monoclinic (NH$_4$)$_2$Cu$_3$(PO$_3$F)$_4$ [P2$_1$/c]
functional: r2SCAN+rVV10
effective mass of holes in the b direction: 4.8 m₀
hole effective mass along c: 20 m₀

hexagonal K$_3$CoO$_3$ [P6$_3$/m]
functional: r2SCAN+U
magnetic moment: 0.57 μ_B/atom